{"compound": "RbNdBeF6", "space_group": "P21/m, monoclinic", "method": "r2SCAN shifted to the HSE06 gap", "remark": "4f levels left out", "E_onset (direct absorption, α = 1/μm) [eV]": 9.78, "theoretical energy difference ΔE (absorption onset minus band gap) [eV]": 0.18, "E_onset (direct absorption, α = 10/μm) [eV]": 10.28, "linear absorption coefficient (direct transitions, 589 nm) [per μm]": 0.00, "ideal solar cell efficiency for a 0.5 μm thick absorber with direct absorption only [%]": 0.0}
{"compound": "Ca5In2Sb6", "space_group": "Pbam", "system": "at 300 K", "method": "r2SCAN+rVV10", "third-order force as a percentage of the second-order force for classical thermal displacements": 21, "Γ_4ph as a percentage of Γ_total for heat-carrying phonons": 9, "100 × κ_C/(κ_P + κ_C)": 12}
{"compound": "Ca2Rh2ZnSn3", "space_group": "Cm, monoclinic", "method": "r²SCAN", "ω_p [eV]": 4.09, "v_F,rms [×10⁵ m/s]": 5.69, "ρ_0 × λ [×10⁻¹⁶ Ω m²]": 17.3, "min. plasma freq. [eV]": 3.47, "maximum plasma energy ħω_p [eV]": 4.86, "best-axis ρλ [×10⁻¹⁶ Ω m²]": 12.2}
{"compound": "LiCe2RuO6", "space_group": "C2/m, monoclinic", "method": "r²SCAN", "largest local magnetic moment (spin contribution) [Bohr magnetons]": 1.092}
{"compound": "Nb2BP", "space_group": "P63/mmc, hexagonal", "method": "GGA-PBEsol", "mean atomic volume [Å^3/atom]": 13.8}
{"compound": "Sc2MnIr3Si4", "space_group": "P-4m2", "method": "r2SCAN with spin–orbit coupling", "orbital contribution to the Sc magnetic moment with spins oriented along the a axis [Bohr magnetons]": 0.001, "orbital contribution to the Mn magnetic moment with spins oriented along the a axis [Bohr magnetons]": 0.054}
{"compound": "palladium sulfide", "space_group": "P42/mmc, tetragonal", "method": "r²SCAN", "DOS at E_F [per eV per atom]": 0.065}
{"compound": "BaIrAl2", "space_group": "Cmcm, orthorhombic", "method": "r²SCAN", "ρλ along the worst axis [×10⁻¹⁶ Ω m²]": 61.8}
{"compound": "Ge9Si", "space_group": "R3m, rhombohedral", "method": "GFN1-xTB (tight binding)", "lowest zone-center optical phonon frequency (negative if imaginary) [1/cm]": 38.33}
{"compound": "Sc3Co2ZnIn3", "space_group": "P-6, hexagonal", "method": "r²SCAN", "ρλ along the worst axis [×10⁻¹⁶ Ω m²]": 24.0, "spin polarisation of the current [%]": 21}
{"compound": "Sr2LaMoO6", "space_group": "P21/c, monoclinic", "method": "r2SCAN+U shifted to the HSE06 gap", "theoretical energy difference ΔE (absorption onset minus band gap) [eV]": 0.46, "E_onset (direct absorption, α = 10/μm) [eV]": 3.29, "linear absorption coefficient (direct transitions, 589 nm) [per μm]": 0.86, "ideal solar cell efficiency for a 0.5 μm thick absorber with direct absorption only [%]": 11.4}
{"compound": "Ca2IrPd3Ga4", "space_group": "P-4m2, tetragonal", "method": "r²SCAN", "CIE 1976 lightness": 86, "colour parameter a*": -3, "CIELAB yellow-blue coordinate b*": 7, "metric chroma C*_ab": 7}
{"compound": "CaIr6Si4", "space_group": "P-6m2, hexagonal", "method": "r²SCAN", "zz component of the Ca electric-field-gradient tensor in its principal axis system [×10²¹ V/m²]": -2.00, "calcium electric field gradient (EFG) asymmetry parameter": 0.00, "magnitude of the Ca quadrupole coupling constant [MHz]": 1.97, "highest nuclear quadrupole resonance frequency of calcium [MHz]": 0.422}
{"compound": "HgCdTeSe", "space_group": "R3m", "system": "La on Hg's site, in the growth that favours it most", "method": "r2SCAN+rVV10 with HSE06 band edges", "formation energy at the VBM for charge state +1 [eV]": 1.11, "formation energy at the VBM for charge state 0 [eV]": 1.51}
{"compound": "Cu2SnSe2S", "space_group": "Cmc21, orthorhombic", "method": "r²SCAN", "zz component of the Cu electric-field-gradient tensor in its principal axis system [×10²¹ V/m²]": 1.39, "copper electric field gradient (EFG) asymmetry parameter": 0.24, "magnitude of the Cu quadrupole coupling constant [MHz]": 7.42, "highest nuclear quadrupole resonance frequency of copper [MHz]": 3.74, "zz component of the Sn electric-field-gradient tensor in its principal axis system [×10²¹ V/m²]": -11.9, "tin electric field gradient (EFG) asymmetry parameter": 0.68}
{"compound": "Hf2Cr3Si", "space_group": "P63/mmc", "method": "r²SCAN", "unscreened Drude plasma energy [eV]": 2.16, "lowest-energy plasmon [eV]": 19.23, "total solar absorptance of an opaque surface [%]": 40, "VLT (10 nm film) [%]": 17, "average interband ε₂ between 800 and 2500 nm": 47}
{"compound": "CuScTe2", "space_group": "R3m", "method": "r2SCAN with spin–orbit coupling", "remark": "The undoped crystal's own electrons and holes change the coefficient by 10 μV/K or more up to 10¹⁹ per cm³ at 300 K, up to 10²⁰ at 600 K and up to 10²⁰ at 900 K, and the second set's often at heavier doping and lower temperature too. Those values, of which some even have their sign reversed, hang on the overlap, and on giving electrons and holes the same relaxation time. r2SCAN can close a real gap. HSE06 gives these bands a gap of 0.40 eV", "relaxation-time-normalized electrical conductivity of the undoped crystal at 300 K [×10¹⁸ per Ω m s]": 2.5, "relaxation-time-normalized electrical conductivity of the undoped crystal at 600 K [×10¹⁸ per Ω m s]": 6.3, "relaxation-time-normalized electrical conductivity of the undoped crystal at 900 K [×10¹⁸ per Ω m s]": 11}
{"compound": "Li6TlIrO6", "space_group": "R-3m, rhombohedral", "method": "r²SCAN", "zz component of the Li electric-field-gradient tensor in its principal axis system [×10²¹ V/m²]": 0.179, "lithium electric field gradient (EFG) asymmetry parameter": 0.32, "magnitude of the Li quadrupole coupling constant [MHz]": 0.173, "highest nuclear quadrupole resonance frequency of lithium [MHz]": 0.088}
{"compound": "LiLuCu2As2", "space_group": "P-3m1, trigonal", "method": "r²SCAN", "CIE 1976 lightness": 73, "colour parameter a*": 2, "CIELAB yellow-blue coordinate b*": 0.00, "metric chroma C*_ab": 2}
{"compound": "Cu4Ge", "space_group": "P4/nbm, tetragonal", "method": "r²SCAN", "mean atomic volume [Å^3/atom]": 13.4}
{"compound": "La5RuSn2", "space_group": "Pbam", "system": "(110) surface, ending in Sn over 2 La", "method": "r²SCAN", "work function Φ [eV]": 2.85}
{"compound": "InRhBr6", "space_group": "C2, monoclinic", "method": "r2SCAN+rVV10", "effective electron mass at 7° to the [101] direction [m₀]": 0.95, "effective electron mass in the b direction [m₀]": 3.4, "effective electron mass at 6° to the [10−1] direction [m₀]": 11}
{"compound": "TiMo5RuAg", "space_group": "Pmm2, orthorhombic", "method": "GGA-PBEsol", "volumetric mass density [g/cm³]": 10.02, "average distance from each atom to its closest neighbor [Å]": 2.493, "length of lattice vector a [Å]": 4.966, "lattice constant b [Å]": 4.978, "length of lattice vector c [Å]": 4.939, "⟨d⟩ from the Ru site to its 12 NNs [Å]": 2.760}
{"compound": "Sr5Se4Te", "space_group": "Immm, orthorhombic", "system": "at the lattice parameters of Ba5Se4Te", "method": "HSE", "remark": "without LO-TO splitting", "highest optical phonon frequency at Γ [1/cm]": 150}